BaPdF6 [Fm-3m] was studied in SevenNet-0 (machine-learned potential), where its cell volume equals 743.4 Å³ and its number of atoms in the cell equals 32.
Within r²SCAN+rVV10, C15H9BrCl2O [P-1, #2] is found to have a cell volume of 634.5 Å³ and a number of formula units Z of 2.
Within r2SCAN, Hf4In5Al [P4/m, #83] is found to have a cell volume of 209.6 Å³ and a number of atoms in the cell of 10.
Ca4Hg3Fe2O10 [R-3m, #166] was studied in r²SCAN+U, where its cell volume (hexagonal axes) equals 873.8 Å³ and its number of formula units Z equals 3.
Within PBEsol, InAl2NAs2 [Imm2, #44] is found to have a cell volume (12 atoms) of 235.1 Å³.
NbCo2Cu [Fm-3m, #225] was studied in HSE06, where its cell volume (Z = 4) equals 193.7 Å³.
LiSrN [P42/mmc, #131] was studied in PBEsol+D3(BJ), where its cell volume equals 102.1 Å³ and its number of formula units Z equals 2.
Within LAK, Rb(H2SeO3)(HSeO3) [P212121] is found to have a cell volume of 658.6 Å³ and a number of atoms in the cell of 48.
Within MACE-MPA-0 (machine-learned potential), Au5Ga3 [P4/mmm, #123] is found to have a cell volume of 143.8 Å³ and a number of formula units Z of 1.
Within PET-OMAD-S (machine-learned potential), TaNbC2 [P-6m2, #187] is found to have a cell volume of 45.30 Å³ and a number of atoms in the cell of 4.
Within HSE12s, W3MoRu2 [P4/mmm, #123] is found to have a cell volume of 89.61 Å³ and a number of atoms in the cell of 6.
Li3VO4 [I-43m, #217] was studied in SevenNet-0 (machine-learned potential), where its cell volume equals 564.9 Å³ and its number of atoms in the cell equals 64.
Ca2Pd4AlSn3 [P-4m2, #115] was studied in r2SCAN, where its cell volume (10 atoms) equals 214.0 Å³.
Within PET-OMat-S (machine-learned potential), Ge7Sb [R3m, #160] is found to have a cell volume (hexagonal axes) of 512.0 Å³, a number of atoms in the cell of 24 and a volume per atom of 21.33 Å³.
Ti2RuCu [P4mm, #99] was studied in r2SCAN, where its cell volume equals 57.56 Å³ and its number of atoms in the cell equals 4.
Within r²SCAN+U, NiTeO3 [Pnma, #62] is found to have a cell volume of 234.8 Å³ and a number of atoms in the cell of 20.
Within AM05, BaS [F-43m] is found to have a cell volume (8 atoms) of 341.9 Å³ and a volume per atom of 42.73 Å³.
Within r2SCAN, NbRu [Cmmm, #65] is found to have a cell volume (8 atoms) of 126.2 Å³.
Y3CuO5 [R-3, #148] was studied in r2SCAN, where its cell volume (hexagonal axes, 54 atoms) equals 939.6 Å³.
Within PET-OMAD-S+D3(BJ) (machine-learned potential), Ba3S2Te [P-3m1, #164] is found to have a cell volume (6 atoms) of 201.3 Å³.
Tl5S2I [I4/mcm] was studied in r²SCAN+rVV10, where its cell volume equals 976.6 Å³ and its number of atoms in the cell equals 32.
Within LDA, Pb2NbTiO6 [P4/mmm, #123] is found to have a cell volume (10 atoms) of 123.6 Å³.
Within HSE06, Mo5Al [Cmmm, #65] is found to have a cell volume of 182.6 Å³ and a number of atoms in the cell of 12.
ErZnAsO [P4/nmm, #129] was studied in HSE06, where its cell volume (8 atoms) equals 135.5 Å³.